Calculated properties

According to Boltzmann equation in r2SCAN, ZrO2 (Pbcn) (temperature: 600) has an average lattice thermal conductivity at 600 K (r2SCAN) of 4.1 W/m·K, a lowest directional κ_L at 600 K (r2SCAN, phonon BTE) of 3.13 W/m·K, a κ_L,max/κ_L,min at 600 K (r2SCAN, BTE) of 1.53, a mean ratio of phonon line width to phonon frequency at 600 K (DFT-BTE, r2SCAN) of 4.3 % and a Wigner coherence term as a fraction of the total lattice thermal conductivity at 600 K (r2SCAN, Boltzmann transport) of 17 %.
At the Boltzmann equation in r2SCAN level, ThCO4 (I41/amd) (temperature: 600) shows an average lattice thermal conductivity at 600 K (r2SCAN) of 6.3 W/m·K, a lowest directional κ_L at 600 K (r2SCAN, phonon BTE) of 5.26 W/m·K, a κ_L,max/κ_L,min at 600 K (r2SCAN, BTE) of 1.59, a mean ratio of phonon line width to phonon frequency at 600 K (DFT-BTE, r2SCAN) of 2.2 % and a Wigner coherence term as a fraction of the total lattice thermal conductivity at 600 K (r2SCAN, Boltzmann transport) of 7 %.